Formula; Space group; Case; Theory; Remark; Result
CsPu(SO4)2; P-1, triclinic; -; r2SCAN; -; "electron density of states mass 12 m_e; effective density of conduction states at 300 K 1.1e+21 per cm³; distance to the next conduction band of its spin 0.04 eV; distance to the conduction bottom of the other spin 1.69 eV; hole density of states mass 27 m_e; effective density of valence states at 300 K 3.5e+21 per cm³"
Y4CoGa; C2/c, monoclinic; -; r2SCAN; -; "elastic constant (C11) 102 GPa; elastic constant (C12) 21.2 GPa; elastic constant (C13) 18.1 GPa; elastic constant (C22) 91.4 GPa; elastic constant (C23) 32.9 GPa; elastic constant (C33) 103 GPa"
Ca8Ga2Si; C2/m, monoclinic; -; r2SCAN; -; "mean Bader charge (Ca) 1.16 e; mean Bader charge (Ga) -3.10 e; mean Bader charge (Si) -3.07 e"
KFeMo2O8; P-3m1; neutral O vacancy (1-fold site), 36-atom cell; r2SCAN; -; "mean outward shift of the defect site's first shell of neighbours 0.128 Å; largest shift of a host atom 0.243 Å"
half-Heusler HfCoSb; -; point defect As_{Sb}, under the most favorable growth conditions for the defect; r2SCAN with HSE06 band edges; -; formation energy with Fermi level in mid gap 0.20 eV
CoTaTe3; P21/m; -; r2SCAN+rVV10; -; theoretical band gap with spin-orbit coupling 0.00 eV
Zr3Os3BeSi2; P-62m, hexagonal; (10-12)-oriented surface; r2SCAN; -; work function 3.8 eV
LaB6 on top of GaN(0001); -; -; r2SCAN; -; interface energy 1.90 J/m²
ordered Sb2Se1.5S1.5; Pmc21, orthorhombic; -; r2SCAN and r2SCAN+rVV10; signs depend on the cell's orientation; "electrons' part of the Pockels coefficient (r42) 0.43 pm/V; electrons' part of the Pockels coefficient (r51) -0.05 pm/V; electrons' part of the Pockels coefficient (r23) 0.26 pm/V; electrons' part of the Pockels coefficient (r33) 0.58 pm/V; electrons' part of the Pockels coefficient (r13) -0.03 pm/V"
MoFeNiRh; I-4m2, tetragonal; -; r2SCAN; -; "interband ε2 (0.5 eV) 41; interband ε2 (0.75 eV) 54; interband ε2 (1 eV) 49; interband ε2 (1.25 eV) 46; interband ε2 (1.5 eV) 46; interband ε2 (2 eV) 36"
BaPt2GeBi; P21/m, monoclinic; -; r2SCAN; -; "quadrupole coupling size (Ge) 32.8 MHz; highest NQR line (Ge) 5.03 MHz; field gradient Vzz (Bi) -42.1 ×10²¹ V/m²; field gradient's asymmetry (Bi) 0.28; quadrupole coupling size (Bi) 430 MHz; highest NQR line (Bi) 71.2 MHz"
Zn3Al7; C2/m, monoclinic; -; r2SCAN; -; states at the Fermi level 0.35 per eV per atom
Mn7Pd; Im-3m, cubic; -; r2SCAN; -; "density of states within about 0.2 eV of the Fermi level 0.616 states/eV per atom; spin polarisation near the Fermi level -48.27 %; largest spin moment on one atom 4.008 μB"
PuPd5; Cmmm, orthorhombic; -; r2SCAN; -; "sizes of spin moments (with spin-orbit coupling, Pu) 3.98 μB; net spin moment (with spin-orbit coupling) 4.04 μB per formula unit"
Ag2CdSnSe4; I-4; temperature: 300, bands: hse06, carriers: holes, doping: 19; strained cells' levels (r2SCAN, without spin-orbit coupling); -; holes' deformation potential 2.8 eV
La2PuO6; Immm, orthorhombic; -; r2SCAN; -; "electron density of states mass 1.3 m_e; effective density of conduction states at 300 K 3.7e+19 per cm³; distance to the next conduction band of its spin 0.53 eV; distance to the conduction bottom of the other spin 1.31 eV; hole mass 5.3 m_e; hole density of states mass 6.9 m_e"